According to DFT (r2SCAN), a H(O) center in delafossite YCuO2 (R-3m, No. 166) (1 of 14 replaced) (remark: doubtful: the moment doesn't fit the electron count, so bands are partly filled on this k-mesh) has a total spin moment m_s of the cell of 0.556 μ_B and a maximum local spin moment of 0.012 μ_B.
At the r2SCAN+U+rVV10 level, monoclinic NaNi2AlO6 (Cc, No. 9) shows a density of 3.92 g/cm³ and a decomposition energy ΔE_d (compound minus competing phases) of 21 meV per atom.
According to DFT (r2SCAN), monoclinic Fe3Ni6Al (P21/m, No. 11) has a local magnetic moment on Al of -0.03 μ_B.
At the DFT (r2SCAN) level, V3PdAu (I4mm) shows a D(E_F) of 0.77 per eV per atom.
According to r2SCAN+U, PtCrSbO6 (P42nm) (at 300 K) has a cubic-to-harmonic force ratio in percent at classical thermal displacements of 13, a Γ_4ph as a percentage of Γ_total for heat-carrying phonons of 7 and a wave-like tunneling share of κ_L in percent of 1.
According to DFT (r2SCAN), orthorhombic CaYIrGa (Amm2, No. 38) has a Ga-site V_zz of 8.33 ×10²¹ V/m², a quadrupole asymmetry parameter for gallium of 0.13, a Ga quadrupolar coupling constant C_Q (absolute value) of 34.4 MHz and a highest zero-field quadrupole resonance frequency of the Ga nuclei of 17.3 MHz.
According to r2SCAN+rVV10, orthorhombic InGaAlSb3 (Imm2, No. 44) (at T = 300 K) has a median mean free path of heat carriers of 220 nm, a median group velocity of heat-carrying phonons of 2.0 km/s and a median phonon scattering time for heat-carrying modes of 120 ps.
According to DFT (r2SCAN), hexagonal ScFe3B2 (P6/mmm, No. 191) has a mean atomic volume of 10.7 Å^3/atom.
According to r2SCAN+rVV10 with HSE06 band edges, an Au(111) [Fm-3m] contact to ZnS(111)A [F-43m] (remark: this method failed a lab check: a barrier's change between two metals on one substrate) has a Schottky barrier to the conduction band of 1.95 eV and a Schottky barrier to the valence band of 1.45 eV. When Au on ZnS (α) is measured, the Schottky barrier for electrons is 2.1 eV (n-type).
According to DFT (r2SCAN), LiGdP4O12 (C2/c) (at 300 K) has a lattice thermal conductivity of 2.9 W/m-K, a k_L (no isotope scattering) of 2.9 W/m-K, a lattice thermal conductivity including grain-boundary scattering (100 nm grains) of 2.2 W/m-K, a lattice component of thermal diffusivity of 1.4 mm²/s, a C_V of 2.09 MJ/(m³ K) and a heat-capacity-weighted mean anharmonic linewidth relative to frequency (%) of 1.8.
According to r2SCAN+U, monoclinic Ca2CrTaO6 (P21/c, No. 14) (at T = 300 K) has a frequency below which phonons contribute 50% of κ_L in 100 nm grains of 88 cm⁻¹ and a frequency below which phonons contribute 90% of κ_L in 100 nm grains of 281 cm⁻¹.
At the DFT (r2SCAN) level, CaSc2Ga3 (P4/mmm) shows a reflectivity at 450 nm of 55 %, a reflectivity at 550 nm of 57 %, a reflectivity at 633 nm of 55 % and a reflectivity at 650 nm of 54 %.